DFT results

## IGZO (InGaZnO₄) (#10), gallium–oxygen divacancy, ordered alloy phase
DFT (r2SCAN) results
remark: v_Ga(-2) can rearrange into a lower defect; v_Ga can rearrange into a lower defect
pair binding energy for (V_{Ga}-V_{O})[0] formed from V_{Ga}[-2] + V_{O}[+2] (positive if bound): 2.73 eV

## alpha-quartz silica (#154), substitutional C on the O site next to an interstitial Na atom
DFT (r2SCAN) results
pair binding energy for (C_{O}-Naᵢ)[0] formed from C_{O}[-1] + Naᵢ[+1] (positive if bound): 1.52 eV
pair binding energy for (C_{O}-Naᵢ)[-1] formed from C_{O}[-2] + Naᵢ[+1] (positive if bound): 2.89 eV

## monoclinic gallium oxide, substitutional Al on the Ga site next to the Ga vacancy
PBE0 results
remark: Al_Ga–v_Ga(+1) can rearrange into a lower defect; Al_Ga–v_Ga can rearrange into a lower defect; v_Ga(+1) can rearrange into a lower defect; the host may rearrange around v_Ga(+1); v_Ga can rearrange into a lower defect
pair binding energy for (Al_{Ga}-V_{Ga})[+1] formed from Al_{Ga}[0] + V_{Ga}[+1] (positive if bound): -0.88 eV

## baddeleyite-type hafnium oxide, substitutional W on the Hf site next to an interstitial H atom
hybrid DFT (HSE06) results
remark: some electrons of W_Hf–H_i(-3) may be the host's own; some electrons of W_Hf(-3) may be the host's own
pair binding energy for n-type limit, EF = Ec (positive if bound): 0.17 eV

## gallium arsenide (GaAs), antisite Ga on the As sublattice next to antisite Ga on the As sublattice
DFT (r2SCAN) results
pair binding energy for (Ga_{As}-Ga_{As})[+1] formed from Ga_{As}[0] + Ga_{As}[+1] (positive if bound): 0.63 eV
pair binding energy for (Ga_{As}-Ga_{As})[0] formed from Ga_{As}[0] + Ga_{As}[0] (positive if bound): 0.69 eV
pair binding energy for (Ga_{As}-Ga_{As})[-1] formed from Ga_{As}[-1] + Ga_{As}[0] (positive if bound): 0.73 eV
pair binding energy for (Ga_{As}-Ga_{As})[-2] formed from Ga_{As}[-1] + Ga_{As}[-1] (positive if bound): 0.57 eV

## monoclinic ZrO2 (P21/c), C on O's site next to N on O's site
hybrid DFT (HSE06) results
remark: C_O–N_O(+7) may not be converged; C_O(+6) may not be converged; a level of C_O–N_O may be missing
pair binding energy for Fermi level at the host's own trapped hole's level (positive if bound): -4.64 eV

## β-silicon nitride, substitutional Ge on the Si site next to substitutional O on the N site
DFT (r2SCAN) results
remark: the host may rearrange around Ge_Si–O_N(-3); some electrons of Ge_Si–O_N(-3) may be the host's own; the host may rearrange around O_N(-1)
pair binding energy for (Ge_{Si}-O_{N})[-3] formed from Ge_{Si}[-2] + O_{N}[-1] (positive if bound): 0.18 eV